Simulation summary

Task: estimate the r2SCAN result for manganese arsenide (Mn3As) (Pm-3n).
Answer: volume of the unit cell 114.0 Å³ and number of formula units Z 2

Q: What does HSE06 give for ZrAuGe2 (P4/mmm)?
A: The volume of the unit cell (4 atoms) is 71.25 Å³.

Q: What does r2SCANh give for ZnPb2TeO6 (R-3)?
A: The volume of the unit cell (hexagonal axes) is 383.1 Å³ and the number of atoms in the cell is 30.

Task: estimate the PET-OMat-S (machine-learned potential) result for tin oxide (SnO2) (C2/m).
Answer: volume of the unit cell (Z = 6) 263.7 Å³

Task: estimate the r2SCAN result for intermetallic KPt4Cu (P-6m2).
Answer: volume of the unit cell (Z = 1) 108.0 Å³

Q: What does r2SCAN+U give for SrNi2(PO4)2·2H2O (C2/m)?
A: The volume of the unit cell (Z = 2) is 361.8 Å³ and the volume per atom is 9.520 Å³.

Q: What does r2SCAN give for monoclinic Cu2GeS3?
A: The volume of the unit cell (24 atoms) is 438.5 Å³ and the volume per atom is 18.27 Å³.

Q: What does HSE06 give for copper gallium selenide (CuGaSe2) (Pmc21)?
A: The volume of the unit cell is 177.3 Å³ and the number of formula units Z is 2.

Q: What does PET-OMAD-S (machine-learned potential) give for rock-salt HfC (Fm-3m)?
A: The volume of the unit cell (8 atoms) is 97.99 Å³.

Task: estimate the r2SCAN result for 1H-CaAlSi (P-6m2).
Answer: volume of the unit cell (Z = 1) 66.93 Å³ and volume per atom 22.31 Å³

Task: estimate the HSE06+D3(BJ) result for magnesium thorium bromide (MgThBr6) (C2/m).
Answer: volume of the unit cell 500.9 Å³, number of atoms in the cell 16 and volume per atom 31.31 Å³

Q: What does r2SCANh+SOC give for Ga5InPSb5 (P3m1)?
A: The volume of the unit cell is 337.7 Å³ and the number of atoms in the cell is 12.

Q: What does optB88-vdW give for titanium niobium nitride (Ti2NbN3) (Immm)?
A: The volume of the unit cell (12 atoms) is 120.2 Å³.

Task: estimate the LDA result for Hf4N3O (Cmmm).
Answer: volume of the unit cell (Z = 2) 178.0 Å³

Q: What does HISS give for intermetallic BaNiPb2 (Cmcm)?
A: The volume of the unit cell (Z = 4) is 445.1 Å³.

Task: estimate the r2SCAN+rVV10 result for Se2S (P1).
Answer: volume of the unit cell (6 atoms) 176.4 Å³ and volume per atom 29.40 Å³